Calculations on trigonal LuScS$_{2}$ [P$\bar{3}$m1, No. 164] with PBEsol yield a formation energy of -2.0 eV/atom.

With PBEsol, we obtain for orthorhombic Zr$_{4}$PdAu [Cmmm, No. 65] a longitudinal speed of sound in a polycrystal of 4.526 km/s, a transverse speed of sound in a polycrystal of 2.144 km/s and an elastic Debye temperature of 264.6 K.

Calculations on Fe5Pd3 [C2/m] with r²SCAN yield a formation energy of -0.1 eV/atom.

With r²SCAN+rVV10, we obtain for Rb3FeS3 [Cmce] (at 300 K) a frequency below which heat is carried (50%) of 24 cm-1 and a frequency below which heat is carried (90%) of 68 cm-1.

Calculations on trigonal WMo$_{2}$S$_{5}$Te [P3m1, No. 156] (+1% isotropic strain within the (0001) plane) with r²SCAN+D3(BJ) yield a volume of 19 Å³/atom.

With r²SCAN+rVV10, we obtain for cubic lead polonide (PbPo) [Fm$\bar{3}$m, No. 225] a net magnetic moment of 0.0 μB/atom.

Calculations on Zr$_\text{Hf}$ in rhombohedral Hf$_{2}$CSn [R$\bar{3}$m, No. 166] (substituted fraction x = 1/14) with r²SCAN+D3(BJ)-ATM (remark: doubtful: it includes the strain energy of another functional's geometry) yield a substitution energy of -0.1 eV.

Calculations on hexagonal TiAl$_{3}$C$_{3}$ [P6$_{3}$/mmc, No. 194] with r²SCAN yield a bulk modulus of 193 GPa.

Calculations on orthorhombic Zr$_{3}$Ru [Immm, No. 71] with r²SCAN yield a states at the Fermi level per eV per atom of its element (Zr 4d) of 0.98 and a states at the Fermi level per eV per atom of its element (Ru 4d) of 0.34.

With HSE06 + SOC, we obtain for free holes in rhombohedral Cs$_{3}$(B$_{12}$H$_{12}$)Br [R$\bar{3}$m, No. 166] a Seebeck coefficient at 300 K (doping 1e+18 per cm³) of 710 μV/K, a Seebeck coefficient at 300 K (doping 1e+19 per cm³) of 512 μV/K, a Seebeck coefficient at 300 K (doping 1e+20 per cm³) of 314 μV/K and a Seebeck coefficient at 300 K (doping 1e+21 per cm³) of 122 μV/K.

Calculations on the (111) surface of W6Fe6C [Fd-3m] (ending in 3 W over Fe and, on the other side, ending in C over 3 Fe) with r²SCAN yield a mean surface energy of 3.36 J/m² and a mean tensile surface stress averaged over directions of 2.6 N/m.

With r²SCAN+rVV10, we obtain for Cmc21 BaZnF4(010) on R3m MoS2(0001) a work of separation of 0.317 J/m², a shortest distance across of 2.94 Å and an interface dipole of -0.0964 eV.